Calculated properties

Crystal & Space group & Theory & Result \\
\hline
SrAu$_{5}$In & I$\bar{4}$m2, No. 119 & DFT (r2SCAN) & reflectance dip wavelength 690 nm; reflectance at the local minimum of the reflection spectrum 66 % \\
Ga$_{4}$AlSb$_{5}$ & R3m, No. 160 & r2SCAN+rVV10 & pressure derivative of the highest mode frequency 6.7 cm-1/GPa; γ$_{i}$ of the highest-frequency mode 1.14; minimum mode Grüneisen parameter γ$_{min}$ (ω ≥ 50 cm-1) 0.9; B$_{0}$ 56 GPa \\
Ca2MgIr4Ge3 & P-4m2 & DFT (r2SCAN) & unscreened Drude plasma frequency ħω_p 3.65 eV; minimum Drude plasma frequency over polarization directions 3.50 eV; position of the lowest plasmon resonance 17.24 eV; total solar absorptance of an opaque surface 44 %; light transmittance τ$_{v}$ of a 10 nm layer 24 %; spectral width of the hyperbolic regime 0.00 eV \\
SnVSe$_{2}$ & P$\bar{6}$m2, No. 187 & DFT (r2SCAN) & mean-field transition temperature T$_{MF}$ 178 K; θ$_{CW}$ -399 K; magnon energy bandwidth 153 meV; speed of the fastest magnons 75 km s⁻¹ \\